Computed values

Nb5Mo3 (P4/mmm) / r²SCAN / unscreened plasma energy of free electrons 7.23 eV / least unscreened plasma energy over polarisations 6.29 eV / lowest plasmon 11.01 eV / plasmonic quality −ε1/ε2 at 633 nm 0.12 / sunlight absorbed by an opaque piece 32 % / daylight through a 10 nm film 16 %